When the (100) surface of RhAl8 [I4/mmm] (4.2 Å film) is calculated with HSE06 hybrid DFT (remark: doubtful), the density of states within about 0.2 eV of the Fermi energy is 0.371 states/eV per atom.
We ran BLYP on Pd4Cu3Sn2 [C2/m] (+2% biaxial strain in the (100) plane, other dimensions held) and found that its density of states within about 0.2 eV of the Fermi energy is 0.295 states/eV per atom.
When cubic barium scandium oxide (BaScO3) [Pm-3m] is calculated with vdW-DF-cx, the density of states within about 0.2 eV of the Fermi energy is 1.067 states/eV per atom.
We ran HSE06 hybrid DFT on the (11-20) surface of Sc3O [P6322] (11.1 Å film) and found that its density of states within about 0.2 eV of the Fermi energy is 0.704 states/eV per atom.
We ran r2SCAN-L on Hf4C2SbP [P-6m2] and found that its density of states within about 0.2 eV of the Fermi energy is 0.472 states/eV per atom.
We ran HSE06 hybrid DFT on CoSi [Pnma] (-0.5% uniaxial strain along [010]) and found that its density of states within about 0.2 eV of the Fermi energy is 0.158 states/eV per atom.
When a (100) slab of orthorhombic La3Co intermetallic [Pnma] (d_slab = 10.4 Å) is calculated with DFT (PBEsol), the density of states within about 0.2 eV of the Fermi energy is 1.304 states/eV per atom.
When beta-ZrSi (under uniaxial strain of +2.4% in the [010] direction, other dimensions fixed) is calculated with DFT-LDA, the density of states within about 0.2 eV of the Fermi energy is 0.299 states/eV per atom and the ⟨vF⟩ is 4.896 10⁵ m/s.